Simulation summary

In₃Ga₂As₂Sb₃ in Cm, #8
functional: SevenNet-l3i5 (machine-learned potential)
volume of the conventional unit cell: 619.4 Å³
number of atoms in the cell: 20
volume per atom: 30.97 Å³

orthorhombic LaInO₃ in Pnma, #62
functional: PET-OMat-S (machine-learned potential)
volume of the unit cell (Z = 4): 289.4 Å³

CsLa₅Ge₂Te₄ in P2₁/m, #11
functional: r2SCAN meta-GGA
unit cell volume: 872.2 Å³
number of formula units Z: 2
volume per atom: 36.34 Å³

TiCu₄Al₃ in I4/mmm, #139
functional: r²SCAN+SOC
conventional cell volume: 211.8 Å³
number of formula units Z: 2

TbIrSi₃ in I4mm, #107
functional: SevenNet-0 (machine-learned potential)
unit cell volume (Z = 2): 173.4 Å³
volume per atom: 17.34 Å³

Sm₂Mn₂CoSi₅ in Ibam, #72
functional: DFT (PBE)
volume of the unit cell: 626.4 Å³
number of atoms in the cell: 40

GeAsS₃F in C2/m, #12
functional: r²SCAN+rVV10
volume of the unit cell: 1086 Å³
number of atoms in the cell: 48

AgPtTeO₆ in C2/c, #15
functional: r2SCAN meta-GGA
unit cell volume (Z = 4): 452.2 Å³
volume per atom: 12.56 Å³